PET-MAD corrected by r²SCAN, by classical dynamics predicts that tetragonal LaVO4 (temperature: 1200) has a mean linear thermal expansion from 300 K to 1200 K in dynamics under a potential corrected by DFT of 5.7 10⁻⁶/K.